HfInSeS in #160; r2SCAN+SOC; unit cell volume (hexagonal axes): 300.4 Å³; number of atoms in the cell: 12
ordered SnS0.5Se0.5 in #31; rev-vdW-DF2; unit cell volume: 208.5 Å³; number of atoms in the cell: 8
HfTa3C4 in Cmmm; r2SCAN; unit cell volume: 182.4 Å³; number of atoms in the cell: 16
ZnSnS2 in #62; r2SCAN; unit cell volume (16 atoms): 374.9 Å³
In5AlN4As2 in #156; PET-OMAD-S (machine-learned potential); unit cell volume: 217.1 Å³; number of atoms in the cell: 12; volume per atom: 18.09 Å³
B31 nickel monosilicide; CHGNet 0.3.0 (machine-learned potential); unit cell volume (Z = 4): 97.28 Å³; volume per atom: 12.16 Å³
VMnRuZn in #216; PBEsol (remark: doubtful); unit cell volume: 202.2 Å³; number of atoms in the cell: 16
PdMoTe4 in #164; rev-vdW-DF2; unit cell volume: 152.8 Å³; number of formula units Z: 1